monoclinic O6 Sc3 Y1 (No. 11); r²SCAN; theoretical density 4.61 g/cm^3; formation energy with respect to competing phases 42 meV per atom; atomisation energy per atom 7.15 eV atom⁻¹
monoclinic Ge4 N4 O1 S1 (No. 8); GGA-PBEsol; theoretical E_g 2.49 eV
cubic Ru2 Sb1 Sc1 (No. 225); r²SCAN; L* value 78; a* (CIELAB colour) -3; b* (CIELAB color) 10; CIELAB chroma C* 11
cubic Ba2 Ir1 Nb1 O6 (No. 225); HSE; theoretical minimum direct energy gap 2.96 eV; theoretical E_gap with SO coupling 2.75 eV; theoretical minimum vertical band gap in the presence of SOC 2.81 eV
trigonal Ga5 La5 O18 Si1 Sr1 (No. 143); r²SCAN; theoretical density 6.98 g/cm^3; formation energy with respect to competing phases 50 meV per atom; atomisation energy per atom 6.03 eV atom⁻¹
In2Ge2ScGaSe6 (C2); HSE (remark: without LO-TO splitting); maximum zone-center phonon frequency (no LO-TO splitting) 237 cm^-1
Zr2Se (P63/mmc), +1.5% biaxial strain in the (11-20) plane; GFN1-xTB (tight binding) (remark: doubtful: it relaxed to a cell whose proportions differ from the given one's by over 8%); theoretical E_g 0.00 eV
triclinic Ba1 F8 Mn1 Sn2 (No. 2); HSE; theoretical E_g 4.52 eV
orthorhombic Ir1 Pt2 Rh1 (No. 25); r²SCAN; per-atom electron population of the occupied Rh(4d) states 8.2; centroid of the occupied Rh 4d PDOS (E_F = 0) -3.12 eV; per-atom electron population of the occupied Ir(5d) states 7.8; centroid of the occupied Ir 5d PDOS (E_F = 0) -3.60 eV; per-atom electron population of the occupied Pt(5d) states 8.9; centroid of the occupied Pt 5d PDOS (E_F = 0) -3.84 eV
orthorhombic N1 Ti4 (No. 65); r²SCAN; theoretical density 4.68 g/cm^3; formation energy with respect to competing phases 32 meV per atom; atomisation energy per atom 5.55 eV atom⁻¹; N(E_F) 0.51 per eV per atom
Zn3BeO4 (I-42m); r²SCAN; magnetization M 0.00 μB per atom
Ac2MnScO6 (P4/mmm); r²SCAN+U; PDOS(E_F) of manganese 3d orbitals per eV per atom of Mn 0.28; PDOS(E_F) of scandium 3d orbitals per eV per atom of Sc 0.011; PDOS(E_F) of actinium 6d orbitals per eV per atom of Ac 0.001; PDOS(E_F) of actinium 5f orbitals per eV per atom of Ac 0.002; PDOS(E_F) of oxygen 2p orbitals per eV per atom of O 0.038